Within r2SCAN, La2 Mg3 Ru2 (space group C2/m, monoclinic) (remark: elastically unstable) is found to have a mass density of 5.57 g/cm³.

Within HSE06, As1 Pd5 Si1 (space group P4/mmm, tetragonal) is found to have a cell volume per atom of 15.1 Å^3/atom.

Co5 Ni1 (space group P2/m, monoclinic) was studied in PET-OMat-S (machine-learned potential) (remark: without LO-TO splitting), where its maximum zone-center phonon frequency (no LO-TO splitting) equals 263 cm-1.

monoclinic double perovskite La2MgHfO6 was studied in r2SCAN, where its energy above the convex hull equals 0.0 meV atom⁻¹, its cohesive energy equals 6.93 eV atom⁻¹, its mass density equals 7.28 g/cm³ and its SOC-corrected formation energy equals -3.634 eV atom⁻¹.